First-principles data

When PtZn2Zr (space group F-43m) is calculated with PET-OMAD-S (machine-learned potential), the B0 is 146 GPa.
We ran r2SCAN shifted to the HSE06 gap on Li3MnAmN3 (space group R-3) and found that its calculated absorption onset energy minus bandgap is 0.05 eV, its direct absorption onset at α = 10 μm⁻¹ is 0.64 eV, its direct absorption coefficient at 589 nm is 24 per μm and its photovoltaic efficiency limit of a 0.5 μm film from direct optical transitions is 17.8 %.
When La2SnSe4 (space group C2/m) is calculated with r2SCAN+rVV10, the electron band mass is 0.66 m_e.
We ran r²SCAN on MnCo3P4 (space group Pm) (remark: metallic, and in good metals electrons carry most of the heat) and found that its B/G ratio is 1.43, its vl is 7.57 km/s, its transverse sound velocity is 4.55 km/s, its vm is 5.04 km/s, its ΘD is 667 K and its κph,min is 1.8 W/mK.